With DFT-r2SCAN, we obtain for wolframite-type O4ScTa(0 1 0) surface (P2/c, monoclinic) (against: SiC) a surface semilocal ionization energy of 7.37 eV and a surface electron affinity χ from a semilocal functional of 2.70 eV.